Computed values

Within rVV10, AuF2 [Cmce] (-1% uniaxial strain along [001]) is found to have a lowest q = 0 optical phonon frequency ν_opt (minus sign if imaginary) of 59.81 cm-1.

La2ScZrP4 [P2/m] was studied in PET-OMAD-S (machine-learned potential), where its lowest q = 0 optical phonon frequency ν_opt (minus sign if imaginary) equals 85.99 cm-1.

ScGaO3 [P63cm] was studied in Boltzmann equation in r2SCAN, where its ratio of coherence conductivity κ_c to total lattice thermal conductivity κ_L at 300 K (BTE with the r2SCAN functional) equals 6.24 %, its anisotropy factor κ_lat(max)/κ_lat(min) at T = 300 K from the BTE with the r2SCAN meta-GGA equals 1.04, its smallest principal value of the lattice thermal conductivity tensor at 300 K from the Boltzmann transport equation with r²SCAN equals 12.85 W/m-K, its mean phonon Γ/ω (r2SCAN, 300 K) equals 1.7 % and its directionally averaged lattice thermal conductivity κ_L at 300 K from the r2SCAN phonon BTE equals 13.03 W/m-K.

VFeRhPt [Pmmm] was studied in PBEsol+DMFT, where its maximum dynamically screened moment of a d shell in the paramagnetic state equals 1.659 μ_B, its maximum instantaneous local moment of a d shell equals 2.355 μ_B and its effective mass enhancement equals 2.701.